Task: estimate the GGA-PBEsol result for the (101) face of Bi₂O₂Se in I4/mmm, No. 139 (3.7 Å film).
Answer: calculated smallest direct gap 1.967 eV

Task: estimate the r²SCAN result for YNiSi in Pnma, No. 62.
Answer: density 5.73 g/cm³, energy above competing phases 9 meV/atom, cohesive energy 5.31 eV/atom and states at Fermi level 0.55 per eV per atom